formula & space group & method & density [g/cm³] & energy above competing phases [meV/atom] & cohesive energy [eV/atom] & states at Fermi level [per eV per atom] \\
\hline
trigonal lithium vanadium selenide (LiVSe$_{2}$) & P-3m1 & DFT-r2SCAN & 4.82 & 0 & 3.99 & 0.14 \\